DFT results

r²SCAN run on Co6O16SSr4 (Fmm2) finished: total magnetic moment per formula unit = 0.00 μB
GGA-PBE run on plumbous iodide (P1) finished: net magnetic moment = 0.00 μB/formula unit
r²SCAN run on Co9FeNi2 (P3m1) (remark: another spin order may be lower) finished: total spin moment = 19.58 μB/formula unit
r²SCAN run on Cl4ITl (I4/mcm) finished: total spin moment per formula unit = 0.00 μB